First-principles data

We ran r2SCAN+rVV10 on glassy aluminum hafnium oxynitride (Hf/(Al+Hf) = 0.31, N/(N+O) = 0.2) (remark: a learned potential made the glass) and found that its specific mass is 5.66 g/cm³.
When double perovskite strontium aluminum tantalate [#225] (+1% biaxial strain in the (110) plane) is calculated with DFT (r2SCAN), the volumetric mass density is 6.646 g/cm³, the mean NN distance is 2.093 Å, the min. O–1NN distance is 1.917 Å, the longest O bond length in the first coordination shell is 1.992 Å and the (110) out-of-plane strain is -0.583 %.
When Zr2HgAl [#123] is calculated with DFT-PBEsol, the volumetric mass density is 8.701 g/cm³, the mean NN distance is 2.962 Å, the unit-cell parameter a is 3.028 Å, the c-axis lattice parameter is 8.536 Å and the mean bond length between the Hg site and its 12 nearest neighbours is 3.081 Å.
We ran HSE06+D3 on ordered GaTe0.5Se0.5 [#164] (P-3m1 order with 0% unlike pairs) and found that its volumetric mass density is 5.166 g/cm³ and its mean NN distance is 2.505 Å.